Simulation summary

AmZnSbO (P4/nmm, #129) by DFT-r2SCAN → total spin moment 6.15 μB per formula unit
Na3Np2TcN6 (C2/m) by DFT-r2SCAN → total spin moment 0.00 μB per formula unit
Zr5CSb3 (P63/mcm, #193) by DFT-r2SCAN → total spin moment 0.00 μB per formula unit
SrCa2Sb2 (P-3m1, #164) by HSEsol → total spin moment 0.00 μB per formula unit
Ca2GeSiN4 (C2, #5) by DFT-HSE06 → total spin moment 0.00 μB per formula unit
Ti2Fe2In (P4/mbm, #127) by PBEsol+SOC (remark: another spin order may be lower) → total spin moment 2.45 μB per formula unit
Ru2FeAl (Fm-3m) by DFT-PBEsol (remark: not the ground state) → total spin moment 3.00 μB per formula unit
Ba2LaRuO6 (R-3) by rSCAN (remark: not the ground state) → total spin moment 3.0 μB per formula unit
Pb2SnF6 (Fmm2, #42) by DFT-r2SCAN → total spin moment 0.00 μB per formula unit
La2Co2GeSi (P4mm, #99) by DFT-PBEsol (remark: other calculations of this phase find no net moment) → total spin moment 0.57 μB per formula unit
Zr2NbTe4 (C2/m, #12) by r²SCAN+rVV10 → total spin moment 0.00 μB per formula unit
Co3AlSi5 (C2/c, #15) by DFT-r2SCAN → total spin moment 0.00 μB per formula unit